Crystal & Symmetry & Theory & Remark & Total spin moment per formula unit [μB] \\
\hline
LiPrCo$_{26}$Ni$_{14}$Al$_4$B$_{12}$ & R3m & r2SCAN & 4f moments left out & 39.18 \\
YReFe & Imma & r2SCAN & - & 0.00 \\
WV3O8 & Cmmm & rev-vdW-DF2+U & other calculations of this phase find no net moment & 5.01 \\
AgAuCl2 & P4122 & r2SCAN+rVV10 & - & 0.00 \\
La$_6$VN & P4/nmm & r2SCAN & - & 0.00 \\
KNa3WO5 & C2/m & r2SCAN+rVV10 & - & 0.00 \\
Rb$_3$Cd$_2$NiCl$_9$ & P-3m1 & r2SCAN+U+rVV10 & - & 0.00 \\
Ir$_4$CoAl$_3$ & P3m1 & r2SCAN & another spin order may be lower & 0.99 \\
EuTh$_2$As$_2$ & Pnma & r2SCAN & - & 0.00 \\
CsLiOs$_2$O$_8$ & C2/m & r2SCAN & - & 0.00 \\
LaAlAs$_2$ & P2$_1$/c & r2SCAN+rVV10 & - & 0.00 \\
YTiGe$_3$ & P6$_3$/mmc & optB86b-vdW & - & 0.00 \\
GdMoO$_3$ & Pnma & r2SCAN+U & the magnetic order is undecided & 0.00 \\
BeThN$_2$ & R-3m & r2SCAN & - & 0.00 \\
Hf2AlSi2 & Pbam & r2SCAN & - & 0.00 \\
TiVSeTe3 & P3m1 & r2SCAN+rVV10 & another spin order may be lower & 1.03 \\